When Cs3Bi3NpSe8 (cesium bismuth neptunium selenide) (space group R-3m, rhombohedral) is calculated with r2SCAN+rVV10, the unit cell volume (hexagonal axes) is 1584 Å³ and the number of atoms in the cell is 45.